Calculated properties

formula  space group  system  theory  remark  result
YNbGeH  I4/mmm  -  PBEsol  -  magnetization M 0.0 μB/atom
WMoRhAl5 intermetallic  P4/mmm, #123  -  r²SCAN  without LO-TO splitting  highest optical phonon frequency at Γ 376 cm⁻¹
2H-SnS$_2$  P$\bar{3}$m1  biaxial ε$_∥$ = +0.5%, (0001) plane  PBEsol+D3(BJ)  -  conduction-band effective mass 0.36 m0
Sr$_2$S  P$\bar{3}$m1  -  PBE  -  magnetization M 0.0 μB/atom